wurtzite MgSe [P63mc] by DFT (r2SCAN) → cell volume V (Z = 2) 104.7 Å³
ordered Ta0.5Nb0.5W [Fm-3m] by optB88-vdW → cell volume (16 atoms) 271.5 Å³
Sr2Au5Ge [I4mm] by DFT (r2SCAN) → unit cell volume (Z = 2) 406.9 Å³, volume per atom 25.43 Å³
ScAlWO6 [P-31c] by DFT-PBEsol → unit cell volume 186.9 Å³, number of formula units Z 2
SbSeCl9 [C2/m] by r2SCAN+D4 → cell volume (Z = 4) 1314 Å³, volume per atom 29.86 Å³
β-MgAgSb by CHGNet 0.3.0 (machine-learned potential) → cell volume V 136.8 Å³, number of atoms in the cell 6
SrCu2Ga8 [I4/mmm] by DFT (r2SCAN) → cell volume (Z = 2) 396.2 Å³, volume per atom 18.01 Å³
Y4Sb3Bi [Cmmm] by PET-OMat-S (machine-learned potential) → unit cell volume (16 atoms) 485.8 Å³